Ag1 Pd3 Sn4 (space group No. 194) / r2SCAN meta-GGA / unit cell volume (Z = 2): 332.8 Å³ / volume per atom: 20.80 Å³
Ba1 Ga2 O8 Si2 (space group No. 147) / SevenNet-l3i5 (machine-learned potential) / unit cell volume (13 atoms): 204.4 Å³
NbP (niobium phosphide) (space group No. 194) / rev-vdW-DF2 / unit cell volume: 77.46 Å³ / number of formula units Z: 2
Co2 Sn1 Zn1 (space group No. 225) / r2SCAN meta-GGA / unit cell volume: 212.0 Å³ / number of atoms in the cell: 16
Al31 As16 Ge2 Sb15 (space group No. 1) / HSEsol / unit cell volume (Z = 1): 1618 Å³
Br6 In2 Na1 Y1 (space group No. 14) / GGA-PBE / unit cell volume: 690.8 Å³ / number of formula units Z: 2
ZnV2O6 (zinc metavanadate) (space group No. 5) / GGA-PBEsol (remark: doubtful: a label or description may not fit the structure that was computed) / unit cell volume (18 atoms): 239.2 Å³
cubic lead(II) fluoride / PET-MAD-S 1.6 (machine-learned potential) / unit cell volume: 208.4 Å³ / number of formula units Z: 4 / volume per atom: 17.36 Å³
C1 Zn2 (space group No. 225) / DFT-LDA / unit cell volume: 129.5 Å³ / number of atoms in the cell: 12
La2 Rh3 Sn4 Zn1 (space group No. 115) / r2SCAN meta-GGA / unit cell volume: 221.9 Å³ / number of formula units Z: 1
Co1 Cu5 Ti6 (space group No. 12) / r2SCAN meta-GGA (remark: doubtful) / unit cell volume: 340.4 Å³ / number of atoms in the cell: 24
C2 Nb1 Zr1 (space group No. 164) / GGA-PBEsol / unit cell volume (Z = 3): 141.9 Å³
W3Te4 (space group P63/m) / HSE06 hybrid DFT / unit cell volume (Z = 2): 332.9 Å³
Bi1 Sb3 Te6 (space group No. 11) / r2SCAN+rVV10 / unit cell volume: 694.6 Å³ / number of atoms in the cell: 20
Ca1 Cl4 Ni1 (space group No. 140) / HSE06 hybrid DFT / unit cell volume: 540.8 Å³ / number of atoms in the cell: 24 / volume per atom: 22.53 Å³
NASICON-type Na4Hf2Ge3O12 / r2SCAN meta-GGA / unit cell volume (hexagonal axes, Z = 6): 1724 Å³
calcite CaCO3 (space group R-3c) / PET-OMAD-S (machine-learned potential) / unit cell volume (hexagonal axes, Z = 6): 364.4 Å³
Ba1 O3 Zn2 (space group No. 36) / r2SCAN meta-GGA / unit cell volume (Z = 4): 360.2 Å³
Al2 Sb1 Y6 (space group No. 71) / r2SCAN meta-GGA / unit cell volume: 1017 Å³ / number of atoms in the cell: 36 / volume per atom: 28.24 Å³
TbFeO3 (space group Pnma) / GGA-PBEsol / unit cell volume (Z = 4): 220.8 Å³
Au2 In2 Lu1 (space group No. 139) / GGA-PBEsol / unit cell volume (10 atoms): 218.1 Å³ / volume per atom: 21.81 Å³
Cl1 Hg2 P1 (space group No. 156) / r2SCAN meta-GGA / unit cell volume: 115.3 Å³ / number of formula units Z: 1 / volume per atom: 28.82 Å³
C4 Hf2 Sc1 Ta1 (space group No. 10) / r2SCAN meta-GGA / unit cell volume (8 atoms): 96.40 Å³ / volume per atom: 12.05 Å³
Cl2·H2O (space group P21) / r2SCAN+D4 / unit cell volume: 171.7 Å³ / number of atoms in the cell: 10
Bi2 Mn1 Sc6 (space group No. 189) / GGA-PBEsol / unit cell volume: 199.1 Å³ / number of atoms in the cell: 9
FeB-type manganese monoboride / HSE06 hybrid DFT (remark: doubtful) / unit cell volume: 74.42 Å³ / number of formula units Z: 4
BeZnS2 (space group R3m) / MACE-MPA-0 (machine-learned potential) / unit cell volume (hexagonal axes, Z = 3): 207.9 Å³
As3 In5 P2 (space group No. 160) / r2SCAN meta-GGA / unit cell volume (hexagonal axes): 821.3 Å³ / number of formula units Z: 3
Ag1 Ge1 Li3 (space group No. 63) / r2SCAN+rVV10 / unit cell volume: 303.8 Å³ / number of formula units Z: 4
As4 Ge1 Hg2 Si1 (space group No. 82) / r2SCAN+rVV10 / unit cell volume: 391.2 Å³ / number of atoms in the cell: 16
Au4 K1 La1 O8 (space group No. 82) / GGA-PBEsol / unit cell volume: 392.2 Å³ / number of formula units Z: 2
Ga2 Zn3 (space group No. 164) / PET-OMat-S (machine-learned potential) / unit cell volume (5 atoms): 93.25 Å³